Computed values

When YCo2RhSi2 (space group Imma) is calculated with DFT-r2SCAN, the C44 is 128 GPa, the C55 is 114 GPa and the C66 is 102 GPa. When a Cl antisite on the O site in scandium oxide chloride (space group Pmmn) is calculated with r²SCAN+rVV10 with HSE06 band edges (remark: further charges may be stable), the E_ZPL (hole capture, initial charge 0) is 4.30 eV, the average vibrational quantum for hole capture by a center of charge 0 is 41 meV, the luminescence band maximum for radiative capture of a hole by the defect with charge 0 is 2.79 eV and the PL FWHM (300 K, hole capture, initial charge 0) is 0.72 eV. When 46.7SiO2·33.5MgO·10.2La2O3·9.6Al2O3 glass is calculated with a learned potential, the dens. is 3.445 g/cm³, the atomic density is 75.109 atoms/nm³ and the average cation coordination number is 4.818. When C12H22Br2 (space group C2/c) is calculated with r²SCAN+rVV10 shifted to the HSE06 gap, the photon energy at which the direct absorption coefficient reaches 1 μm⁻¹ is 3.59 eV, the calculated blueshift of the absorption onset from the bandgap is 0.00 eV, the photon energy at which the direct absorption coefficient reaches 10 μm⁻¹ is 3.70 eV, the absorption coefficient at 589 nm from direct transitions is 0.00 per μm and the ideal solar cell efficiency for a 0.5 μm thick absorber with direct absorption only is 0.9 %. We ran DFT-r2SCAN on LiMg2NpO6 (space group R3) and found that its energy above the convex hull is 90 meV per atom, its cohesion energy is 5.33 eV per atom, its crystallographic density Dx is 5.64 g/cm³ and its formation energy E_f calculated with spin–orbit coupling (SOC) is -2.729 eV per atom. We ran DFT-PBEsol on In2Ga5P7 (space group R3m) and found that its minimum optical phonon frequency ω_min at the Γ point (imaginary modes negative) is 37.56 cm^-1. When the tetragonal Zr5Te4(100)/tetragonal Ga2AsP(100) [zincblende (110)] contact is calculated with r²SCAN+rVV10 with HSE06 band edges (remark: this method failed a lab check: a barrier's change between two metals on one substrate), the Schottky barrier height for electrons is 0.53 eV and the Schottky barrier height for holes is 1.23 eV. When the (001) surface of LaSi3N5 (space group P212121) (ending in N over LaSiN) is calculated with DFT-r2SCAN, the surface energy γ is 2.2 J m⁻². When Sr2CdAsSb (space group Cmc21) (ε_biax = +1.5% in the (010) plane, all other strains zero) is calculated with DFT-r2SCAN (remark: without LO-TO splitting), the highest optical phonon frequency at Γ is 159 cm^-1. When Ba2IrPt3Sn4 (space group P-4m2) is calculated with DFT-r2SCAN, the N(EF) with SOC is 0.56 per eV per atom. We ran HSE06+SOC on conduction electrons in MgHgTe2 (space group R3m) and found that its S (300 K, doping 1e+18 cm⁻³) is -180 μV K⁻¹ and its S (300 K, doping 1e+19 cm⁻³) is -58 μV K⁻¹. We ran B3LYP on indium pyrosilicate (space group C2/m) and found that its net magnetic moment μ is 0.0 μB/atom.